Calculated properties

Pb2CuZnO4 [P4/mmm] | PBE | conventional cell volume 131.9 Å³ | number of formula units Z 1 | volume per atom 16.48 Å³
monoclinic In3Al5Hg2Sb8Te2 [Pm, #6] | PBEsol | unit cell volume (20 atoms) 635.7 Å³
monoclinic GaAlInBP4 [Pm, #6] | PBEsol | volume of the conventional unit cell (8 atoms) 153.0 Å³ | volume per atom 19.13 Å³
monoclinic Ga2In3AlTe6 [Cm, #8] | PBEsol | unit-cell volume (Z = 2) 642.3 Å³